DFT results

Compound	Space group	Method	ρ × λ (worst axis) [×10⁻¹⁶ Ω m²]
Au5In4Ge	P1	DFT (r2SCAN)	19.5